Computed values

[r²SCAN+U] monoclinic TaFeLaCaO₆ [Pc, no. 7], temp. 300 K: κph = 2.9 W/(m·K), isotopically pure κph = 2.9 W/(m·K), lattice thermal conductivity at a grain size of 100 nm = 2.2 W/(m·K), thermal diffusivity of the lattice = 1.1 mm²/s, volumetric heat capacity at constant volume = 2.66 MJ/(m³ K), mode-heat-capacity-weighted average anharmonic linewidth as a percentage of frequency = 3.0
[r²SCAN+rVV10] orthorhombic SnBaS₃ [Pnma, no. 62], temp. 600 K: κph = 1.4 W/(m·K), isotopically pure κph = 1.4 W/(m·K), lattice thermal conductivity at a grain size of 100 nm = 1.2 W/(m·K), thermal diffusivity of the lattice = 0.86 mm²/s, volumetric heat capacity at constant volume = 1.66 MJ/(m³ K), mode-heat-capacity-weighted average anharmonic linewidth as a percentage of frequency = 4.7